Compound  Symmetry  Case  Method  Remark  Result
Ca2Ru3RhSi4  P-4m2  -  r²SCAN  -  mean Bader charge (Ca) 1.43 e; mean Bader charge (Ru) -1.04 e; mean Bader charge (Rh) -1.09 e; mean Bader charge (Si) 0.34 e
AgFeCl5  C2/c, No. 15  -  r2SCAN+U+rVV10  -  electron effective mass 0.64 m_e
Ti4Pt4In2BiSb  I-4  +1.5% uniaxial strain along [110]  GGA-PBEsol  without LO-TO splitting  highest zone-center phonon 256 cm-1
Cs2Cu2HfSe4  C222, No. 21  -  r2SCAN+rVV10  -  distance to the next valence band 0.02 eV
BaCrIO6  P312, No. 149  -  r²SCAN  -  electron mass (in the ab plane) 1.1 m_e; electron mass (along c) 1.2 m_e
chalcopyrite CuAlS2  -  manganese-for-copper substitution (Mn_Cu)  r2SCAN with HSE06 band edges  -  unpaired electrons (charge +1) 5; unpaired electrons (charge 0) 4
CsBrF4  C2/c  -  r²SCAN  -  energy above hull 7 meV/atom; cohesive energy 2.67 eV/atom; density 3.75 g/cm³
Th2CH2  P-3m1, No. 164  -  r²SCAN  -  states at Fermi level with spin-orbit coupling 0.22 per eV per atom
AlBN2  R3m, No. 160  -  GW (G₀W₀@HSE06)  -  theoretical band gap 5.2 eV
TaFeRu2  P4/mmm, No. 123  -  r²SCAN  -  volume 15 Å³/atom
ZnCl2  -  free-standing 2D crystal, +1.5% biaxial strain in its plane  PBEsol+U  -  ionization potential 7.9 eV
Ti4IrGa  C2/m, No. 12  -  r²SCAN  -  unscreened plasma energy of free electrons 3.31 eV; least unscreened plasma energy over polarisations 2.42 eV; lowest plasmon 15.64 eV; sunlight absorbed by an opaque piece 42 %; daylight through a 10 nm film 17 %; width of hyperbolic range 0.00 eV